Calculated properties

monoclinic ScTi5N6 (space group C2/m); PBEsol+DMFT at 600 K, paramagnetic; correlation-induced mass enhancement calculated with DMFT: 1.19; Sommerfeld coefficient γ per formula unit from DMFT: 12.4 mJ/(mol K²); DMFT instantaneous local magnetic moment: 1.43 μ_B; DMFT local moment m_loc on long timescales: 0.09 μ_B; DMFT gap in the paramagnetic phase: 0.0 eV